Calculated properties

r2SCAN+rVV10 predicts that trigonal BiZn$_2$KRbAs (P3m1) has a states at Fermi level with spin-orbit coupling of 0.03 per eV per atom. r2SCAN meta-GGA gives Co3SnTe5 (P2/m) a states at Fermi level with spin-orbit coupling of 0.34 per eV per atom.